Calculated properties

SrY5Mg6 (space group #71) was studied in DFT-r2SCAN, where its closest Y–Mg contact distance equals 3.28 Å and its closest Sr–Mg contact distance equals 3.43 Å.
Within DFT-r2SCAN, CdNbVO6 (space group #38) (remark: doubtful: the cell and its end members may not have kept one structure) is found to have a mixing enthalpy with respect to Amm2 CdV2O6 and Amm2 CdNb2O6 of 3.095 meV/atom.
Within r²SCAN+rVV10, Cs2CeSnSe4 (space group #10) is found to have a convex hull distance ΔE_hull of 72 meV/atom, an atomization energy per atom of 3.94 eV/atom, a calculated density of 5.20 g/cm^3 and a formation energy per atom including spin-orbit coupling of -1.421 eV/atom.
Within DFT-r2SCAN, sodium gallate (space group #166) (600 K) is found to have a median heat-carrier MFP of 8.3 nm, a κ-weighted median phonon speed of 3.9 km/s and a median relaxation time of heat-carrying phonons of 1.9 ps.
Y2Rh4ZnGa3 (space group #115) was studied in DFT-r2SCAN, where its C11 equals 173 GPa, its C12 equals 99.6 GPa, its C13 equals 125 GPa, its C33 equals 175 GPa, its C44 equals 21.9 GPa and its C66 equals 38.0 GPa.
Within PBEsol+D3, BaAu2GaGe (space group #119) is found to have a D(E) averaged from about 0.4 eV below to about 0.4 eV above E_F of 0.476 states/eV per atom.
Within DFT-r2SCAN, InZrS2 (space group P-3m1) is found to have an interband contribution to ε_2 at 3 eV of 9.3 and an interband contribution to ε_2 at 5 eV of 7.9.
potassium yttrium polyphosphate (space group #4) was studied in r²SCAN with spin–orbit coupling, where its SOC-induced valence-band spin splitting equals 1 meV and its CB spin splitting equals 0.00 meV.
Within r²SCAN+U, Na32Mn7TiO32 (space group #1) is found to have a calculated density of 2.90 g/cm^3 and a ΔE vs. competing phases of 24 meV/atom.
Cs2KMo3F12 (space group R-3m) was studied in DFT-HSE06, where its theoretical smallest direct gap equals 3.32 eV.
Within AM05+SOC, Co2AlSi (space group Immm) is found to have a net spin moment of 0.26 Bohr magnetons per atom.
Na17Li3H2(CH3)2(CN2)8 (space group #1) was studied in derived from HSE06, and from the study of self-trapping (r²SCAN+rVV10, with the carrier's self-interaction removed), with any spin-orbit correction, where its theoretical E_g (incl. any SOC shift) − STH level depth equals 1.91 eV.